DFT results

Calculations on SnPu₃K₃Se₈ (R-3m, rhombohedral) with r2SCAN+rVV10 yield a total magnetization per formula unit of 14.61 μ_B.
With r2SCAN+U, we obtain for Mo₃Tl₂O₁₂ (R-3, rhombohedral) a total magnetization per formula unit of 0.00 μ_B.
With rVV10, we obtain for Mn2NiO8 (P-3) a total magnetization per formula unit of 2.00 μ_B.
With r2SCAN+U, we obtain for nickel(II) metavanadate (C2/c, monoclinic) (remark: the magnetic order is undecided) a total magnetization per formula unit of 2.00 μ_B.
With r²SCAN, we obtain for TiAlGe (I41/amd) a total magnetization per formula unit of 0.00 μ_B.
Calculations on NiCo₃Zn₂O₈ (R-3m, rhombohedral) with r²SCAN (remark: another spin order may be lower) yield a total magnetization per formula unit of 0.99 μ_B.
Calculations on VWS₄ (P-6m2, hexagonal) with PBEsol (remark: another spin order may be lower) yield a total magnetization per formula unit of 0.64 μ_B.
With r²SCAN, we obtain for Nb₂Cr₂MgO₉ (Cmc2₁, orthorhombic) (remark: another spin order may be lower) a total magnetization per formula unit of 6.01 μ_B.
Calculations on LuYO2I2 (P4mm) with r2SCAN+rVV10 yield a total magnetization per formula unit of 0.00 μ_B.
With r²SCAN, we obtain for Sr2ZnGe (P21/m) a total magnetization per formula unit of 0.00 μ_B.
Calculations on Ti3AlP4 (Pm) with r2SCAN+rVV10 yield a total magnetization per formula unit of 0.14 μ_B.
With r2SCAN+U, we obtain for MnYSr₂O₅ (P-42m, tetragonal) a total magnetization per formula unit of 0.00 μ_B.